Computed values

Formula  Space group  Theory  Remark  Result  experimental value
melt-quenched amorphous Ge18Ga14Se68  -  r2SCAN+rVV10  a learned potential made the glass  mass density (ρ) 4.283 g/cm^3; Young's modulus 17.450 GPa; mean coordination number 2.757; mean bond length 2.390 Å; ΔE_form -0.301 eV per atom  -
Sr2TeO5  I4/mcm, #140  r2SCAN meta-GGA  -  calculated density 5.00 g/cm^3; energy relative to competing phases 117 meV/atom; cohesive energy (E_coh) 4.73 eV per atom  -
PtIrBa4  R-3m, #166  r2SCAN meta-GGA  -  calculated density 5.77 g/cm^3; energy relative to competing phases 55 meV/atom; cohesive energy (E_coh) 3.93 eV per atom; DOS at the Fermi level 0.53 per eV per atom  -
Mn3Al2Si  C2/m  r2SCAN meta-GGA  -  calculated density 5.17 g/cm^3; energy relative to competing phases 25 meV/atom; cohesive energy (E_coh) 3.90 eV per atom; DOS at the Fermi level 0.45 per eV per atom  -
Co3Ir  Pm-3m  r2SCAN meta-GGA  -  calculated density 12.71 g/cm^3; cohesive energy (E_coh) 5.31 eV per atom; DOS at the Fermi level 0.80 per eV per atom  -
SiC  C2/m  r2SCAN meta-GGA  -  calculated density 3.076 g/cm^3; nearest-neighbor distance averaged over all atoms 1.760 Å; lattice parameter a 10.14 Å; cell parameter along the b axis 3.095 Å; unit cell dimension c 5.589 Å; β (conventional cell) 99.28 deg  SiC (4H, P63mc): density = 3.2 g/cm³
quaternary Heusler AlCoFeTi  -  r2SCAN meta-GGA  -  calculated density 6.59 g/cm^3; energy relative to competing phases -14 meV/atom; cohesive energy (E_coh) 4.88 eV per atom  -
amorphous Zn77Sn23 oxide  -  r2SCAN+rVV10  a learned potential made the glass  mass density (ρ) 5.88 g/cm^3  -
indium vanadate-I  -  r2SCAN+rVV10  -  calculated density 4.64 g/cm^3; energy relative to competing phases 26 meV/atom; cohesive energy (E_coh) 5.45 eV per atom  InVO4 (phase not stated): density = 4.61 g/cm³ (crystalline phase)
TiHfTlKTe4  P2/m, #10  r2SCAN meta-GGA  -  calculated density 6.53 g/cm^3; energy relative to competing phases 34 meV/atom; cohesive energy (E_coh) 3.77 eV per atom; DOS at the Fermi level 0.31 per eV per atom  -
melt-quenched amorphous 73.6Nb2O5-7.5La2O3-7.5Ta2O5-11.3SiO2 (mol%)  -  r2SCAN+rVV10  a learned potential made the glass  mass density (ρ) 4.56 g/cm^3  -
α-zinc sulfate  -  r2SCAN meta-GGA  -  calculated density 3.91 g/cm^3; energy relative to competing phases -50 meV/atom; cohesive energy (E_coh) 4.20 eV per atom  density = 3.8 g/cm³ (orthorhombic, 298 K), cohesive energy = 2389 kJ/mol, or 4.1267 eV per atom (enthalpy of atomisation at 298.15 K)